DFT results

trigonal NiAsO3 (P-31m)
functional: HSE06
computed E_gap: 3.26 eV

hexagonal La3BeAlS7 (lanthanum beryllium aluminum sulfide) (P63), nickel-for-aluminum substitution
functional: r²SCAN with HSE06 band edges
E_ZPL (hole capture, initial charge -3): 2.02 eV
relaxation energy for hole capture in charge state -3: 0.66 eV
free-to-bound emission peak (radiative hole capture, initial q = -3): 1.36 eV
300 K emission peak width (FWHM) for capture of a VBM hole by the -3 charge state: 0.45 eV

monoclinic ZnAs4 (zinc arsenide) (P21/c)
functional: r2SCAN
3d orbital population per Zn atom (occupied states): 10
occupied Zn 3d band centre relative to EF: -7.50 eV
4s orbital population per As atom (occupied states): 1.7
occupied As 4s band centre relative to EF: -11.30 eV
4p orbital population per As atom (occupied states): 3.5
occupied As 4p band centre relative to EF: -3.92 eV

triclinic ZnAl2Se3S (P1), positive charge carriers (holes)
functional: r²SCAN+SOC
maximum power factor per unit relaxation time (PF/τ) at 300 K: 23 ×10¹⁰ W/(m K² s)
maximum power factor per unit relaxation time (PF/τ) at 600 K: 42 ×10¹⁰ W/(m K² s)
maximum power factor per unit relaxation time (PF/τ) at 900 K: 50 ×10¹⁰ W/(m K² s)

CaIr2P2 (P3221)
functional: r2SCAN
maximum TSM electromechanical coupling k²: 9.5 %
highest transverse thin-film piezoelectric coefficient e31,f: 2.12 C/m2
largest energy harvesting figure of merit e31,f²/ε: 12.6 GPa

tetragonal RbK2PtO4 (rubidium potassium platinum oxide) (I-4m2)
functional: PBEsol
remark: without LO-TO splitting
top zone-centre optical mode: 725 1/cm

monoclinic Y2NiSnSe6 (yttrium nickel tin selenide) (P21/c)
functional: r2SCAN
crystal density: 6.04 g/cm³
formation energy with respect to competing phases: 74 meV atom⁻¹
energy of cohesion: 4.36 eV atom⁻¹

tetragonal Sc-Ni-Pd compound Sc3NiPd2 (P4/mmm)
functional: r2SCAN
atomic volume: 17.1 Å³ per atom

Sc2Te1.5S1.5 (Fddd), random mixed crystal
functional: r²SCAN+rVV10
ΔH_mix: 54.4 meV atom⁻¹
regular solution parameter Ω: 0.363 eV per shared site
crystal density: 4.33 g/cm³
volume expansion relative to Vegard's rule: 0.5 %

NiSi on a ZnSe(001) substrate
functional: r²SCAN with HSE06 band edges
remark: this method failed a lab check: a barrier's change between two contacts on one III–V crystal; this method failed a lab check: a barrier's change between two nitrides or other such compounds on Si or Ge
Ec − EF at the interface: 0.68 eV
EF − Ev at the interface: 1.61 eV

BaIr2Cu (Cm)
functional: HISS
computed E_gap: 0.00 eV

orthorhombic V-Cr-Co-Ir compound VCrCoIr (Pmmm)
functional: r2SCAN
D(EF) with spin-orbit interaction: 0.68 per eV per atom
cohesive energy with SOC: 4.96 eV atom⁻¹